Computed values

Compound	Space group	System	Method	Remark	Electronic heat capacity coefficient γ [mJ/(mol K²)]
HfNi2P2	P-3m1	on the lattice of TaNi2P2	PBEsol+DMFT	-	9.350
TaCoSi	Cmcm	-	PBEsol+DMFT	-	5.358
Si6MoWCo4	I4/mmm	-	PBEsol+DMFT	-	21.52
ordered RhAl0.5Ga0.5	R-3m	superlattice with 2/2 periodicity	PBEsol+DMFT	-	1.482
HoNi2B2C	I4/mmm	(1 0 0)-oriented surface, 5.2 Å thin film	PBEsol+DMFT	-	8.460
CrB-type VB	Cmcm	-	PBEsol+DMFT	-	1.778
intermetallic Ta4Pt5Pd	P4/mmm	-	PBEsol+DMFT	doubtful: the k-mesh, or the interpolation on it, may be too coarse	15.49
Hf2VSSe5	P3m1	-	PBEsol+DMFT	-	71.361